Computed values

ferroelectric lithium metatantalate [R3c, rhombohedral] was studied in DFT (r2SCAN), where its unit cell volume (hexagonal axes) equals 315.3 Å³ and its number of formula units Z equals 6. In5PSb4 [R3m, rhombohedral] was studied in PET-OMat-S (machine-learned potential), where its volume of the conventional unit cell (hexagonal axes, 30 atoms) equals 1034 Å³. FeO16SbTi6 [Pmmm, orthorhombic] was studied in r²SCAN+U, where its volume of the unit cell (24 atoms) equals 254.6 Å³. Within r²SCAN+rVV10, Hf2N2Nb [R-3m, rhombohedral] is found to have a unit cell volume (hexagonal axes, 15 atoms) of 202.2 Å³. Within PET-OMAD-S (machine-learned potential), AuCuLa2Pt2Zn4 [P-4m2, tetragonal] (remark: doubtful: it relaxed to a cell whose proportions differ from the given one's by over 8%) is found to have a volume of the unit cell (10 atoms) of 188.5 Å³ and a volume per atom of 18.85 Å³. lanthanum stannate (La2Sn2O7) [Fd-3m, cubic] was studied in DFT (r2SCAN), where its volume of the conventional unit cell equals 1235 Å³, its number of atoms in the cell equals 88 and its volume per atom equals 14.03 Å³. Within DFT (r2SCAN), GeLiN [Pnma, orthorhombic] is found to have a unit cell volume of 303.5 Å³ and a number of formula units Z of 4. AuGaO2 [P63/mmc] was studied in DFT (r2SCAN), where its conventional cell volume (8 atoms) equals 96.73 Å³.